Formula & Functional & Remark & Calculated Tauc bandgap E$_{g}$ [eV] & RI at 633 nm \\
\hline
amorphous Al$_{16}$Ge$_{10.5}$Si$_{7.6}$B$_{2.2}$O$_{63.6}$ & r²SCAN with HSE06's shift & a learned potential made the glass & 5.117 & 1.599 \\
amorphous Ta$_{22.7}$Al$_{4.2}$Zr$_{3.3}$O$_{69.7}$ & r²SCAN with HSE06's shift & a learned potential made the glass & 4.806 & 2.025 \\